| compound | space group | theory | remark | total spin moment [μB/formula unit] |
|---|---|---|---|---|
| K2 Nb1 P2 | Ibam | PBEsol | the magnetic order is undecided | 0.00 |
| Cr1 N1 Zr2 | R-3m | HSE03 | another spin order may be lower | 4.26 |
| As9 Ga7 Zn2 | Imm2 | r²SCAN | - | 0.00 |
| Fe2 K1 S4 Tc1 | Cm | r2SCAN+rVV10 | the magnetic order is undecided | 0.00 |